Hf2ZrSe6, sheet by LAK -> electron affinity 4.89 eV
Cr2FeNi9 (space group P4/mmm) by DFT (r2SCAN) -> nearest neighbours (Fe–Ni) 2.47 Å, nearest neighbours (Ni–Ni) 2.47 Å, nearest neighbours (Cr–Ni) 2.49 Å
amorphous Mg56Si33Al6Ti5 oxide by a learned potential -> density 2.793 g/cm³, number density 81.979 atoms/nm³, mean coordination of the cations 4.552
PuZnPO (space group R3̄m) by DFT (r2SCAN) -> field gradient Vzz (Zn) 3.08 ×10²¹ V/m², field gradient's asymmetry (Zn) 0.08, quadrupole coupling size (Zn) 9.07 MHz, highest NQR line (Zn) 2.72 MHz, field gradient Vzz (P) 0.57 ×10²¹ V/m², field gradient's asymmetry (P) 0.40
cubic boron arsenide (space group F4̄3m), +2% uniaxial strain along [001] by hybrid DFT (HSE06) -> calculated band gap 1.69 eV; vs measured: unstrained BAs (zincblende, F-43m): band gap = 1.82 eV
UFeSi (space group Pnma), no spin by DFT (r2SCAN) -> formation energy -0.26 eV per atom
Tl2CeScSe4 (space group P2/m) by hybrid DFT (HSE06) -> calculated least direct gap 1.61 eV
Ta₃AlC₂ MAX phase, +1.5% uniaxial strain along [0001] by optB88-vdW -> density of states within about 0.4 eV of the Fermi level 0.186 states/eV per atom
ferroelectric orthorhombic hafnium oxide, interstitial oxygen paired with a zirconium atom occupying a hafnium lattice site by hybrid DFT (HSE06) -> binding energy (positive if they attract) (Zr_Hf(0) + O_i(0) → Zr_Hf–O_i(0)) 0.03 eV, binding energy (positive if they attract) (Zr_Hf(0) + O_i(-2) → Zr_Hf–O_i(-2)) 0.03 eV
TiV₂C (space group P4/nmm) by DFT-PBEsol -> bulk modulus 215 GPa
Ta2NiAs (space group P21/m) by DFT (r2SCAN) -> shear modulus 101 GPa, Young's modulus 264 GPa, Poisson ratio 0.30, density 13.6 g/cm³, hydrostatic bulk modulus 224 GPa, universal anisotropy index 0.44
Be₈Hf₃Zr (space group Fmmm) by optB86b-vdW (remark: doubtful: it includes the strain energy of another functional's geometry) -> energy of mixing from Be2Hf and Be2Zr in the P6/mmm structure 0.472 meV/atom
YRu₂Si₂ (space group I4/mmm), no spin by DFT (r2SCAN) -> bulk modulus 160 GPa
La(0001) (P6₃/mmc) on a CaB₂O₄(001) (Pbcn) substrate by r2SCAN+rVV10 -> shortest distance across 2.51 Å, interface dipole 1.56 eV
La₄N₂Se₂S (space group C2/m), (001) facet, outermost layer Se, subsurface La, from the bulk band edges by hybrid DFT (HSE06) -> surface ionization energy 5.62 eV
Au₅Ag₄ (space group I4/mmm) by DFT (r2SCAN) -> formation energy -0.06 eV per atom
copper(I) tetracyanoborate (space group P4̄3m), +2.4% biaxial strain in the (111) plane by DFT-PBEsol -> lowest optical phonon at the zone centre (negative if imaginary) 95.04 cm⁻¹, mean electronic relative permittivity 3.241, long-wavelength refractive index (mean over directions) 1.800, birefringence (extraordinary less ordinary index) -0.029
RbAuF6 (space group R-3) by DFT (r2SCAN) -> strongest infrared line 623 cm-1, strongest infrared line's intensity 487 km/mol, total infrared intensity 884 km/mol, highest polar longitudinal frequency 658 cm-1
SrSi(AsO4)2 (space group C2/m), holes by r2SCAN with spin–orbit coupling -> Seebeck coefficient at 600 K (doping 1e+18 per cm³) 750 μV/K, Seebeck coefficient at 600 K (doping 1e+19 per cm³) 552 μV/K, Seebeck coefficient at 600 K (doping 1e+20 per cm³) 354 μV/K, Seebeck coefficient at 600 K (doping 1e+21 per cm³) 160 μV/K
TiAu₆Al₂ (space group Fmmm) by DFT (r2SCAN) -> unscreened plasma energy of free electrons 4.29 eV, least unscreened plasma energy over polarisations 3.34 eV, sunlight absorbed by an opaque piece 44 %, daylight through a 10 nm film 18 %, width of hyperbolic range 0.00 eV, mean interband ε2 from 800 to 2500 nm 26
Cr₃S₄ (space group Fd3̄m) by DFT (r2SCAN) -> formation energy -0.99 eV per atom; vs measured: Cr3S4 (brezinaite, C2/m): formation enthalpy = -599.2 kJ/mol (298.15 K)
MgMnP₂O₇ (space group C2) by r2SCAN+U -> elastic constant (C44) 88.7 GPa, elastic constant (C55) 72.8 GPa, elastic constant (C66) 29.7 GPa, elastic constant (C15) 7.7 GPa, elastic constant (C25) 21.3 GPa, elastic constant (C35) 16.0 GPa
Cu₃ZnF₇ (space group R3m) by r2SCAN+U -> nearest neighbours (Zn–F) 1.86 Å, nearest neighbours (Cu–F) 1.91 Å
zinc telluride (space group F4̄3m), Coᵢ diffusion, zinc-blende, q=+1, unpaired electrons: 2 by DFT (r2SCAN) (remark: The search reached its limit of time before it had tried every likely hop, so a lower path is likelier than usual) -> migration barrier (in all three dimensions) 0.35 eV
zinc silicate phase III, fluorine atom occupying an oxygen lattice site, site 8d at 0.16 0.55 0.8 by r2SCAN with HSE06 band edges (remark: further charges may be stable) -> transition level above valence band (+1/-1) 4.50 eV, transition level below conduction band (+1/-1) 0.21 eV
AuScS2 (space group C2/m) by DFT (r2SCAN) -> volume 22.4 Å³ per atom
Tm(OH)₂Cl (space group P2₁/m), negative charge carriers (e⁻) by hybrid DFT (HSE06) -> Seebeck coefficient at 300 K (doping 1e+18 per cm³) -490 μV/K, Seebeck coefficient at 300 K (doping 1e+19 per cm³) -295 μV/K, Seebeck coefficient at 300 K (doping 1e+20 per cm³) -122 μV/K, Seebeck coefficient at 300 K (doping 1e+21 per cm³) -39 μV/K
TiCo₂Al (space group P4/mmm) by DFT (r2SCAN) -> volume 12.1 Å³ per atom
Rb₃SmHo₂Te₆ (space group C2/m) by r2SCAN+rVV10 shifted to the HSE06 gap -> refractive index at long wavelengths 2.47, electronic permittivity 6.11, refractive index at 589 nm 2.76, birefringence at long wavelengths 0.155, birefringence at 589 nm 0.280, onset of direct absorption at 1 per μm 2.86 eV
PdTiS₂ (space group R3̄m) by DFT (r2SCAN) -> nearest neighbours (Pd–S) 2.28 Å, nearest neighbours (Ti–S) 2.42 Å
BaNiO₂ (space group Cmcm), interstitial nickel, in the growth that favours it most by r2SCAN with HSE06 band edges -> formation energy with Fermi level in mid gap 2.68 eV
K₃NpO₄(O₂)₂ (space group P2₁/c) by DFT (r2SCAN) -> volume 17.4 Å³ per atom